Calculated properties

Compound	Symmetry	Case	Functional	Remark	Result
CaIr₂AlSi	P4/nmm	-	r²SCAN	-	V_zz(Ca) 1.27 ×10²¹ V/m²; EFG asymmetry parameter η at the Ca site 0.00; size of the Ca NMR quadrupolar coupling C_Q 1.25 MHz; highest-frequency Ca NQR line 0.268 MHz; V_zz(Al) -0.18 ×10²¹ V/m²; EFG asymmetry parameter η at the Al site 0.00
SrSnO3	Cmcm	interstitial Sn, in the growth that favours it most	r²SCAN with HSE06 band edges	further charges may be stable	formation energy E_f of the defect with charge +4 for a Fermi level at the top of the valence band -3.93 eV; formation energy E_f of the defect with charge 0 for a Fermi level at the top of the valence band 7.63 eV
LiInS2	Pna21	-	r²SCAN	-	maximum phonon frequency 410 cm^-1; highest zone-center longitudinal optical phonon frequency 410 cm^-1; phonon band center 231 cm^-1; Debye temperature from the mean phonon frequency 443 K; width of the largest phonon bandgap 55 cm^-1; ZPE 43.0 meV per atom
V₂Zn₂C	R-3m	-	GGA-PBEsol	-	ΔE_f -0.30 eV per atom
Ba₅Ag₄In	P4/mmm	-	r²SCAN	-	reflectance at 450 nm 55 %; reflectance at 550 nm 37 %; reflectance at 633 nm 31 %; reflectance at 650 nm 34 %
Hf₂CP	P6₃/mmc	-	r²SCAN	-	percent a-axis strain at 1% volumetric strain 0.37; axial strain ε_c (%) at a volume strain of 1% 0.26
CrGeSe₄	C2/m	-	r²SCAN+rVV10	-	ρλ product along the least favorable axis 133 ×10⁻¹⁶ Ω m²
Mg₃PtO₂(BO₃)₂	C2/m	T = 300 K	r²SCAN	-	κ_L 24 W m-1 K-1; isotopically pure κ_ph 24 W m-1 K-1; κ_L at 100 nm grain size 14 W m-1 K-1; phononic thermal diffusivity 8.7 mm²/s; constant-volume heat capacity 2.73 MJ/(m³ K); heat-capacity-weighted anharmonic linewidth (% of frequency) 0.82
Be₃ZnS₃Te	R3m	-	PBEsol+U	-	hole eff. mass (directional harmonic avg.) 0.393 mₑ
Cu₃Nb(PO₄)₄	Pm	-	r²SCAN	-	cell volume per atom 11.7 Å3/atom
Rb₃CeU₂S₆	C2/m	-	r²SCAN+rVV10	-	number of 5f electrons per uranium atom in filled states 3.1; occupied U 5f band centre relative to the VBM -0.46 eV; number of 3p electrons per sulfur atom in filled states 4.8; occupied S 3p band centre relative to the VBM -3.66 eV
Bi₂BrF₅	Immm	-	r²SCAN	-	E_above_hull 34 meV per atom; E_coh 3.57 eV per atom; density 7.45 g cm⁻³; E_form (SOC) -2.133 eV per atom
PbTiO₄	I4₁md	-	r²SCAN	has imaginary modes	most negative phonon frequency -57 cm^-1; maximum phonon frequency 734 cm^-1
SrCaSb	I4/mmm	-	r²SCAN	-	rate of change of band-gap energy with temperature at room temperature -0.10 meV/K; band gap ZPR -37 meV; E_g(300 K) − E_g(static lattice) -54 meV; temperature-induced bandgap shift from 0 K to 300 K -17 meV; average high-frequency dielectric constant ε_∞ 11.90
InGa₃Sn₂	Cmcm	119Sn Mössbauer parameters	r²SCAN	-	δ(Sn) relative to CaSnO₃ or SnO₂ 2.57 mm/s; Sn Mössbauer ΔE_Q -0.27 mm/s; V_zz(Sn) 3.25 ×10²¹ V/m²; EFG asymmetry parameter η at the Sn site 0.32
Cd₂SnGeAs₄	I-42m	-	LAK	doubtful: it includes the strain energy of another functional's geometry	ΔE_f -0.14 eV per atom
Ba₄WN₄Cl₂(100) surface	P2₁/m	top layer Ba, then N, from the bulk band edges	r²SCAN+rVV10	-	E_vac − E_CBM 0.47 eV
Y2Sc4Te9	P-3c1	-	r²SCAN+rVV10	-	Pugh's ratio B/G 2.27; speed of longitudinal sound waves 3.98 km/s; v_t 2.10 km/s; average elastic wave velocity v_m 2.34 km/s; θ_D 220 K; κ_min 0.45 W m-1 K-1
Zr₃GeP	Cmcm	-	GGA-PBEsol	-	density 6.455 g cm⁻³; mean NN distance 2.543 Å; lattice parameter a 3.743 Å; b 11.05 Å; length of lattice vector c 9.384 Å; average distance from the Ge site to its 8 nearest neighbors 2.888 Å
Ca3Au7Sn4	Imm2	-	r²SCAN	-	density of states at the Fermi level 0.36 per eV per atom
La₂Ir₃PtSb₄	P-4m2	-	r²SCAN	-	mean atoms-in-molecules (AIM) charge on La 1.63 e; mean atoms-in-molecules (AIM) charge on Ir -1.21 e; mean atoms-in-molecules (AIM) charge on Pt -0.96 e; mean atoms-in-molecules (AIM) charge on Sb 0.33 e
Y₂Cu₂In(110) surface	P4/mbm	-	r²SCAN	-	surface energy per unit area 1.33 J m-2
Ti₂AlC (0001) (P6₃/mmc)/GaN (10-10) (P6₃mc) stack	-	-	r²SCAN+rVV10	-	minimum distance across the interface d_min 2.02 Å; dipole potential step across the interface 0.684 eV
TiV₃Ga₂	C2/m	-	r²SCAN	-	V_zz(Ti) -3.04 ×10²¹ V/m²; EFG asymmetry parameter η at the Ti site 0.87; size of the Ti NMR quadrupolar coupling C_Q 18.2 MHz; highest-frequency Ti NQR line 3.58 MHz